Simulation summary

formula  symmetry  functional  CBM effective mass [m₀]
LiIBr2  R-3m  PBEsol  0.33
CsTlRhF6  P312, no. 149  r2SCAN  50.00